DFT results

| compound | space group | method | result |
|---|---|---|---|
| Mg2MnWN4 | P63/mmc | r2SCAN meta-GGA | unit cell volume (Z = 2) 149.8 Å³ |
| SrMgCu2Zn | Imm2 | r2SCAN meta-GGA | unit cell volume 201.2 Å³; number of atoms in the cell 10 |
| ZnSn5O6 | Cm | PBE+D3(BJ) | unit cell volume (24 atoms) 414.8 Å³ |
| wolframite-type ScTaO4 | - | DFT (PBE) | unit cell volume 141.7 Å³; number of formula units Z 2 |
| NbVNi6 | C2/m | vdW-DF-C09 | unit cell volume 182.2 Å³; number of formula units Z 2; volume per atom 11.39 Å³ |
| HfZrTaCu | I4/mmm | PET-OMat-S (machine-learned potential) | unit cell volume (Z = 4) 302.6 Å³ |
| Li4CoF7 | F-43m | DFT (PBE) | unit cell volume (Z = 4) 585.4 Å³ |
| V7Ag | Im-3m | BEEF-vdW | unit cell volume (16 atoms) 223.3 Å³; volume per atom 13.96 Å³ |
| HfCu | P4/nmm | rSCAN | unit cell volume (Z = 2) 66.33 Å³ |
| ordered In0.75Al0.25Sb | P-4m2 | PET-OMat-S (machine-learned potential) | unit cell volume (8 atoms) 278.7 Å³ |
| kotulskite (PdTe) | P63/mmc | r2SCAN meta-GGA | unit cell volume (4 atoms) 87.92 Å³; volume per atom 21.98 Å³ |
| Sr2OsO2S2 | Imm2 | MACE-MPA-0 (machine-learned potential) | unit cell volume (14 atoms) 266.8 Å³ |